DFT results

Task: estimate the r²SCAN+rVV10 result for the Pd (100)/PbI2 monolayer junction (remark: the sheet didn't stay whole).
Answer: unrelaxed work of adhesion 1.53 J m-2, monolayer–substrate separation 2.27 Å, work function Φ of the contact 5.18 eV and ΔE_vac on adding the sheet -0.302 eV

Q: What does r²SCAN+rVV10 give for monolayer ZrNCl on Au(111)?
A: The unrelaxed work of adhesion is 0.361 J m-2, the monolayer–substrate separation is 3.247 Å, the work function Φ of the contact is 5.328 eV and the ΔE_vac on adding the sheet is -0.493 eV.

Q: What does r²SCAN+rVV10 give for monolayer ZrNCl on RuO2(110)?
A: The unrelaxed work of adhesion is 0.310 J m-2, the monolayer–substrate separation is 2.41 Å, the work function Φ of the contact is 5.49 eV and the ΔE_vac on adding the sheet is -0.0982 eV.

Task: estimate the r²SCAN+rVV10 result for monolayer α-In2Se3 (tetrahedral In down) on In(101).
Answer: unrelaxed work of adhesion 0.333 J m-2, monolayer–substrate separation 3.29 Å, work function Φ of the contact 3.96 eV and ΔE_vac on adding the sheet 1.56 eV

Q: What does r²SCAN+rVV10 give for the ZrC (100)/GaS monolayer junction?
A: The unrelaxed work of adhesion is 0.396 J m-2, the monolayer–substrate separation is 3.18 Å, the work function Φ of the contact is 4.05 eV and the ΔE_vac on adding the sheet is -0.0605 eV.

Task: estimate the r²SCAN+rVV10 result for the TiS2/ZrS2 monolayer junction.
Answer: unrelaxed work of adhesion 0.245 J m-2, monolayer–substrate separation 3.25 Å, work function Φ of the contact 5.99 eV and ΔE_vac on adding the sheet -0.0585 eV

Q: What does r²SCAN+rVV10 give for the Al (110)/WS2 monolayer junction?
A: The unrelaxed work of adhesion is 0.550 J m-2, the monolayer–substrate separation is 2.554 Å and the work function Φ of the contact is 3.991 eV.

Task: estimate the r²SCAN+rVV10 result for the Ni (111)/BiOCl monolayer junction.
Answer: unrelaxed work of adhesion 0.529 J m-2, monolayer–substrate separation 2.45 Å, work function Φ of the contact 4.97 eV and ΔE_vac on adding the sheet -0.665 eV

Task: estimate the r²SCAN+rVV10 result for the Al (110)/PtTe2 monolayer junction.
Answer: unrelaxed work of adhesion 0.842 J m-2, monolayer–substrate separation 2.52 Å and work function Φ of the contact 4.18 eV

Task: estimate the r²SCAN+rVV10 result for monolayer phosphorene on TaS2.
Answer: unrelaxed work of adhesion 0.331 J m-2, monolayer–substrate separation 3.327 Å, work function Φ of the contact 6.105 eV and ΔE_vac on adding the sheet -0.815 eV

Task: estimate the r²SCAN+rVV10 result for the Pt (110)/HfSe2 monolayer junction.
Answer: unrelaxed work of adhesion 1.372 J m-2, monolayer–substrate separation 2.238 Å, work function Φ of the contact 5.375 eV and ΔE_vac on adding the sheet -0.387 eV

Q: What does r²SCAN+rVV10 give for the Au (100)/MoSi2N4 monolayer junction?
A: The unrelaxed work of adhesion is 0.486 J m-2, the monolayer–substrate separation is 3.108 Å, the work function Φ of the contact is 5.141 eV and the ΔE_vac on adding the sheet is -0.766 eV.

Q: What does r²SCAN+rVV10 give for the Ru (0001)/GeSe monolayer junction (remark: the sheet didn't stay whole)?
A: The unrelaxed work of adhesion is 2.57 J m-2, the monolayer–substrate separation is 2.26 Å, the work function Φ of the contact is 5.16 eV and the ΔE_vac on adding the sheet is -0.711 eV.

Q: What does r²SCAN+rVV10 give for the VS2/WSi2N4 monolayer junction?
A: The unrelaxed work of adhesion is 0.320 J m-2, the monolayer–substrate separation is 3.28 Å, the work function Φ of the contact is 5.78 eV and the ΔE_vac on adding the sheet is -0.583 eV.